Q: What does r2SCAN meta-GGA give for HfTa₂Sb (Cmcm)?
A: The elastic stiffness C44 is 21.5 GPa, the elastic stiffness C55 is 104 GPa and the elastic stiffness C66 is 55.7 GPa.

Task: estimate the r2SCAN meta-GGA result for Am(CO₃)F (P6̄2m).
Answer: NN C–O separation 1.28 angstrom and NN Am–F separation 2.31 angstrom

Q: What does HSE06 hybrid DFT give for Ca₂NiCoSi₄O₁₂ (C2)?
A: The max. abs. magnetic moment per Co atom (within atomic spheres) is 2.64 μ_B and the max. abs. magnetic moment per Ni atom (within atomic spheres) is 1.74 μ_B.

Q: What does HSE06 hybrid DFT give for electrons trapped by the film itself in a-Hf₀.₁₆₆₇Si₀.₁₆₆₇O₀.₆₆₆₇ (remark: this method failed its lab check; a learned potential made the glass)?
A: The standard deviation of the (0/-1) charge transition level above the VBM across sites is 0.13 eV, the standard deviation of the (-1/-2) charge transition level above the VBM across sites is 0.56 eV and the standard deviation of the (0/-2) charge transition level above the VBM across sites is 0.24 eV.

Task: estimate the r2SCAN meta-GGA result for La₂RhPt₇Ge (Amm2).
Answer: 5d-projected electron count per Pt site in the occupied bands 8.9, E_F-referenced center of mass of the occupied Pt 5d partial DOS -3.34 eV, 4s-projected electron count per Ge site in the occupied bands 1.3, E_F-referenced center of mass of the occupied Ge 4s partial DOS -9.61 eV, 4p-projected electron count per Ge site in the occupied bands 2.8 and E_F-referenced center of mass of the occupied Ge 4p partial DOS -3.97 eV

Task: estimate the GGA-PBEsol result for Cs₃KS₂ (P4̄m2).
Answer: stiffness matrix element C33 28.91 GPa, stiffness matrix element C44 4.01 GPa, frequency of the highest optical mode at Γ in the computed cell 176.8 cm-1, ν_VRH 0.340, longitudinal wave velocity of the polycrystalline aggregate 2.667 km s⁻¹ and polycrystalline shear wave velocity 1.312 km s⁻¹

Task: estimate the r2SCAN meta-GGA result for Fe₃GaSn₂ (P6/mmm).
Answer: total magnetic moment per atom 0.00 μ_B/atom

Task: estimate the HSE06 hybrid DFT result for Pb₃TcO₆ (Cmc2₁).
Answer: max. abs. magnetic moment per Tc atom (within atomic spheres) 0.42 μ_B

Task: estimate the r2SCAN+U result for Tl2SrUF8 (Pmmm).
Answer: NN U–F separation 2.23 angstrom, NN Sr–F separation 2.49 angstrom and NN Tl–F separation 2.68 angstrom

Q: What does r2SCAN+rVV10 give for Tl₂ThSe₃ (C2/m)?
A: The 4p-projected electron count per Se site in the occupied bands is 4.5 and the DOS-weighted average of E − E_VBM over occupied Se 4p states is -1.96 eV.

Q: What does r2SCAN+rVV10 give for a dilute Ba solute in WTe2 (Pmn21) (remark: it replaces Te; with a chemical potential of -0.17 eV for the replaced atom)?
A: The heat of solution ΔH_sol from the pure element is -1.05 eV.

Q: What does r2SCAN meta-GGA give for Y₃Mg₃CuGa₂ (P6̄2m)?
A: The electronic DOS at the Fermi energy is 0.40 per eV per atom.

Q: What does HSE06 hybrid DFT give for a vacancy–Ge defect pair (VLa–GeLa) in hexagonal La₂O₃ (remark: Ge_La–v_La can rearrange into a lower defect)?
A: The pairing energy (E_F at midgap, positive if bound) is 0.79 eV.

Task: estimate the r2SCAN meta-GGA result for alpha-SrCN₂.
Answer: avg. Bader charge (Sr) 1.63 e, avg. Bader charge (C) 1.68 e and avg. Bader charge (N) -1.65 e

Q: What does r2SCAN meta-GGA give for the Ti₂Sn₃ (021) surface (Cmce)?
A: The surface formation energy is 1.15 J/m^2.

Task: estimate the MACE-MPA-0 (machine-learned potential) result for Sc₆InN₇ (Immm).
Answer: formation energy from the elements -1.63 eV atom⁻¹

Task: estimate the r2SCAN meta-GGA result for Nb₂V₃Pt (P6₃/mmc).
Answer: bulk modulus B_0 220 GPa

Task: estimate the r2SCAN meta-GGA result for CaIrGa3Al (Pmma).
Answer: ω_p 3.87 eV, √⟨v_F²⟩ 6.99 ×10⁵ m/s, interconnect figure of merit ρλ 24.2 ×10⁻¹⁶ Ω m², minimum plasma energy ħω_p 3.38 eV, max. plasma freq. 4.60 eV and ρλ product along the best axis 18.1 ×10⁻¹⁶ Ω m²

Q: What does MS-PBEl give for CaCuO2 (P4/mmm) (-1.6% biaxial strain in the (110) plane)?
A: The DOS within ~0.2 eV of E_F is 0.172 states/eV per atom, the mean Fermi velocity ⟨v_F⟩ is 6.890 10⁵ m/s, the E_strained − E_unstrained is 5.867 meV atom⁻¹ and the average in-plane normal stress (+ tensile, − compressive) is -4.573 GPa.

Q: What does r2SCAN+D3(BJ) give for an atomically thin sheet of SiP (parallel bilayer, P-on-P stacking)?
A: The bilayer binding energy is 0.190 J/m^2.

Q: What does r2SCAN meta-GGA give for Sr₂CuO₂F₂ (I4/mmm)?
A: The shear modulus G is 52.2 GPa, the modulus of elasticity is 134 GPa, the Poisson's ratio σ is 0.28, the mass density is 5.11 g/cc, the bulk modulus is 101 GPa and the Ranganathan–Ostoja-Starzewski anisotropy index is 0.45.

Q: What does r2SCAN+rVV10 give for Cmc21 WP2(010) on Fm-3m Cu(111), fit 3?
A: The work of separation is 2.29 J/m^2, the shortest distance across the interface is 2.16 angstrom and the contact potential difference Φ(film) − Φ(substrate) is -0.0187 eV.

Q: What does r2SCAN + spin-orbit coupling give for CuGa₂AsTe₂ (I4̄m2) (remark: The undoped crystal's own electrons and holes change the coefficient by 10 μV/K or more up to 10¹⁹ per cm³ at 600 K and up to 10¹⁹ at 900 K, and the second set's often at heavier doping and lower temperature too. Those values, of which some even have their sign reversed, hang on the gap, and on giving electrons and holes the same relaxation time. r2SCAN usually makes a gap too narrow. HSE06 gives these bands a gap of 0.77 eV)?
A: The Seebeck coefficient S_a of the undoped material at room temperature is -340 μV/K, the Seebeck coefficient S_a of the undoped material at 600 K is -228 μV/K, the Seebeck coefficient S_a of the undoped material at 900 K is -182 μV/K, the undoped c-axis Seebeck coefficient at 600 K is -234 μV/K and the undoped c-axis Seebeck coefficient at 900 K is -188 μV/K.

Q: What does r2SCAN meta-GGA give for Mg2HgTe3 (Cmc21)?
A: The computed bandgap is 1.82 eV.

Task: estimate the r2SCAN meta-GGA result for Ta₅VC₆ (C2/m).
Answer: Fermi-level DOS projected onto Ta 5d orbitals (per eV per Ta atom) 0.34, Fermi-level DOS projected onto V 3d orbitals (per eV per V atom) 0.90 and Fermi-level DOS projected onto C 2p orbitals (per eV per C atom) 0.13

Q: What does r2SCAN meta-GGA give for V2RuIr (Immm)?
A: The avg. Bader charge (V) is 1.16 e, the avg. Bader charge (Ru) is -0.83 e and the avg. Bader charge (Ir) is -1.49 e.

Q: What does GGA-PBEsol give for MnB (Cmcm)?
A: The shear modulus G is 186 GPa and the modulus of elasticity is 456 GPa.

Task: estimate the r2SCAN meta-GGA result for FeGe₃ (P1̄).
Answer: total magnetic moment per atom 0.00 μ_B/atom

Task: estimate the r2SCAN, for one domain at 0 K result for CuMg2AlS4 (Pmn21).
Answer: unsigned longitudinal piezoelectric modulus d in the c direction 5.8 pC/N

Task: estimate the r2SCAN+DMFT at 600 K result for O'3-NaNiO₂.
Answer: magnetic-ion share of the DMFT DOS at the gap edge where that share is smaller (0 if gapless or if a wide band sets the gap) 54 %

Task: estimate the r2SCAN meta-GGA result for Nd(HCO₂)₃ (R3m).
Answer: conduction-band Fröhlich electron–phonon coupling constant 3.80, electron polaron stabilization energy 204 meV, electron polaron effective mass 3.2 m₀ and average ħω_LO 51 meV

Q: What does PBEsol+DMFT give for Mn5CoIn6 (Immm)?
A: The largest long-lived d-shell local moment in the paramagnetic state is 3.072 μ_B and the largest instantaneous d-shell moment m_inst is 3.325 μ_B.